Crystal  Symmetry  Theory  Volume of the unit cell [Å³]  Number of atoms in the cell
BaCu2O4  Fmmm  r2SCAN+U  897.1  56